First-principles data

Compound & Space group & System & Method & Remark & Result & experiment \\
\hline
tetragonal TiCuAl$_2$ & P4/mmm, tetragonal & - & EAM (force field) & doubtful: it relaxed to a cell whose proportions differ from the given one's by over 8% & C$_{44}$ 47.18 GPa; Poisson's ratio (Voigt–Reuss–Hill average) 0.303; polycrystalline longitudinal sound velocity 5.382 km s⁻¹; S-wave velocity of the polycrystalline material 2.863 km s⁻¹; Debye temperature (elastic) 379.4 K & - \\
tetragonal ZrV$_2$Ru$_3$ & P4/mmm, tetragonal & (110)-oriented surface, 6.3 Å film & DFT-PBEsol & - & E$_{vac}$ − E$_F$ 4.5 eV & - \\
IrO2 & P42/mnm & - & HISS & - & N(E) within ~0.2 eV of E$_F$ 0.358 states/eV per atom & - \\
monoclinic K$_3$NaFeCl$_6$ & C2/m, monoclinic & - & r2SCAN+U+rVV10 & - & V$_{zz}$(Na) -0.48 ×10²¹ V/m²; EFG asymmetry (Na) 0.34; abs(C$_Q$) for Na 1.20 MHz; highest zero-field quadrupole resonance frequency of the Na nuclei 0.610 MHz; V$_{zz}$(Fe) 20.4 ×10²¹ V/m²; EFG asymmetry (Fe) 0.08 & - \\
monoclinic C$_{18}$H$_{12}$CoN$_2$S$_2$ & P2$_1$/c, monoclinic & - & r2SCAN+rVV10 shifted to the HSE06 gap & - & long-wavelength limit of the optical refractive index n$_∞$ 2.13; electronic contribution to the dielectric constant 4.55; RI at 589 nm 2.42; Δn (long-wavelength limit) 0.376; optical birefringence at 589 nm 0.433; photon energy at which the direct absorption coefficient reaches 1 μm⁻¹ 2.20 eV & - \\
rhombohedral La$_2$GeI$_2$ & R$\bar{3}$m, rhombohedral & isolated sheet, 3 layers & PBEsol+D3(BJ) & - & cleaving energy 0.5 J/m2 & - \\
monoclinic BaSi(PO$_4$)$_2$ & C2/m, monoclinic & substitutional Nb on the Si site (NbSi) & hybrid DFT (HSE06) & - & E(+1/0) - E$_{VBM}$ 3.21 eV; E$_{CBM}$ - E(+1/0) 4.19 eV; E(0/−1) - E$_{VBM}$ 5.13 eV; E$_{CBM}$ - E(0/−1) 2.26 eV; E(−1/−2) - E$_{VBM}$ 6.63 eV; E$_{CBM}$ - E(−1/−2) 0.76 eV & - \\
LiGdUF8 & I-4 & - & r2SCAN+U & - & V$_{zz}$(Li) 0.121 ×10²¹ V/m²; EFG asymmetry (Li) 0.12; abs(C$_Q$) for Li 0.117 MHz; highest zero-field quadrupole resonance frequency of the Li nuclei 0.059 MHz; V$_{zz}$(Gd) -1.75 ×10²¹ V/m²; EFG asymmetry (Gd) 0.14 & - \\
monoclinic SrCu$_3$ & C2/m, monoclinic & neutral Cu monovacancy (VCu) (site 4 of 4), 36-atom cell, Sr-rich & DFT (r2SCAN) & - & ΔE$_f$ 0.8 eV & - \\
Fr2RbZnF6 & Fm-3m & - & DFT (r2SCAN) & - & free-carrier plasma energy without interband screening 1.06 eV; lowest plasmon frequency 0.72 eV; above-plasmon transparency window width 0.40 eV; solar energy absorption of an opaque layer 91 %; visible light transmittance of a 10 nm film 91 %; mean interband ε″ (800–2500 nm) 0.46 & - \\
rhombohedral Al$_6$C$_3$N$_2$ & R$\bar{3}$m, rhombohedral & - & DFT (r2SCAN) & - & D$_{calc}$ 3.15 g/cc; E$_{hull}$ (compound itself excluded from the hull) 58 meV per atom; E$_{coh}$ 5.58 eV/atom & density 3.04 g/cm³ \\
Hf7ZrO16 & P-1 & O vacancy, site 2i at 0.24 0.95 0.36 & r2SCAN with HSE06 band edges & further charges may be stable & zero-phonon line for hole capture in charge state +1 3.43 eV; Franck–Condon shift for hole capture at charge +1 1.09 eV; mean phonon energy of the q → q + 1 hole-capture transition with q = +1 52 meV; lower bound to the Huang-Rhys S factor for hole capture at a centre in charge state +1 21.0; emission peak energy for radiative hole capture in charge state +1 2.34 eV & - \\